Mn₂ZrS₄ (#91) by DFT-r2SCAN -> average Mn Bader charge 1.27 e, average Zr Bader charge 2.23 e, average S Bader charge -1.19 e
Rh₅SnB₂ (#71) by DFT-r2SCAN -> average Rh Bader charge -0.19 e, average Sn Bader charge 0.66 e, average B Bader charge 0.15 e
BaIn₆Sn₂ (#123) by DFT-r2SCAN -> average Ba Bader charge 1.25 e, average In Bader charge 0.01 e, average Sn Bader charge -0.67 e
Rb2SbCl3F2 (P-1) by r2SCAN+rVV10 -> average Rb Bader charge 0.88 e, average Sb Bader charge 1.94 e, average Cl Bader charge -0.72 e, average F Bader charge -0.77 e
KCd(NO2)3 (R3) by DFT-r2SCAN -> average K Bader charge 0.92 e, average Cd Bader charge 1.32 e, average N Bader charge 0.49 e, average O Bader charge -0.62 e
Ta₃IrAl₂C (#227) by DFT-r2SCAN -> average Ta Bader charge 1.13 e, average Ir Bader charge -4.22 e, average Al Bader charge 1.49 e, average C Bader charge -2.13 e
NiPd₂Cu₆ (#12) by DFT-r2SCAN -> average Ni Bader charge 0.12 e, average Pd Bader charge -0.37 e, average Cu Bader charge 0.10 e
Ba₂GeBr₆ (#14) by r2SCAN+rVV10 -> average Ba Bader charge 1.58 e, average Ge Bader charge 0.97 e, average Br Bader charge -0.69 e
Pd₈Te₂Se (#12) by DFT-r2SCAN -> average Pd Bader charge -0.06 e, average Te Bader charge 0.34 e, average Se Bader charge -0.17 e
K2NaNpO4 (P2/m) by r2SCAN+U -> average K Bader charge 0.82 e, average Na Bader charge 0.87 e, average Np Bader charge 2.58 e, average O Bader charge -1.27 e
SrAg₂PuCl₈ (#2) by r2SCAN+U -> average Ag Bader charge 0.68 e, average Sr Bader charge 1.64 e, average Pu Bader charge 2.27 e, average Cl Bader charge -0.66 e
Pd₃Pt₂ (#139) by DFT-r2SCAN -> average Pd Bader charge 0.09 e, average Pt Bader charge -0.14 e
LaAu2ZnGe (I-4m2) by DFT-r2SCAN -> average La Bader charge 1.69 e, average Au Bader charge -1.05 e, average Zn Bader charge 0.33 e, average Ge Bader charge 0.09 e
K₁₀Po₄Se (#87) by r2SCAN+rVV10 -> average K Bader charge 0.77 e, average Po Bader charge -1.52 e, average Se Bader charge -1.57 e
ZnSnF4 (C2/c) by DFT-r2SCAN -> average Zn Bader charge 1.51 e, average Sn Bader charge 1.67 e, average F Bader charge -0.80 e
Sc₃Ni₄Ge₂Si₂ (#71) by DFT-r2SCAN -> average Sc Bader charge 1.58 e, average Ni Bader charge -0.53 e, average Ge Bader charge -1.12 e, average Si Bader charge -0.18 e
HfZr6Ti2 (P6/mmm) by DFT-r2SCAN -> average Hf Bader charge 0.31 e, average Zr Bader charge -0.28 e, average Ti Bader charge 0.68 e
Ti₂Pd₃Cu₂ (#12) by DFT-r2SCAN -> average Ti Bader charge 1.46 e, average Pd Bader charge -0.69 e, average Cu Bader charge -0.43 e
La₂YPd₄Sn₃ (#115) by DFT-r2SCAN -> average La Bader charge 1.55 e, average Y Bader charge 1.58 e, average Pd Bader charge -1.08 e, average Sn Bader charge -0.13 e
Ca₈Ir₂Sn (#5) by DFT-r2SCAN -> average Ca Bader charge 1.12 e, average Ir Bader charge -3.24 e, average Sn Bader charge -2.50 e
Cu4Ag3 (C2/m) by DFT-r2SCAN -> average Cu Bader charge 0.04 e, average Ag Bader charge -0.05 e
Ta₃B₂P (#194) by DFT-r2SCAN -> average Ta Bader charge 1.55 e, average B Bader charge -1.67 e, average P Bader charge -1.31 e
Co4Ni (I4/m) by DFT-r2SCAN -> average Co Bader charge 0.05 e, average Ni Bader charge -0.20 e
LaYAlGe (Amm2) by DFT-r2SCAN -> average La Bader charge 1.15 e, average Y Bader charge 1.53 e, average Al Bader charge -0.43 e, average Ge Bader charge -2.25 e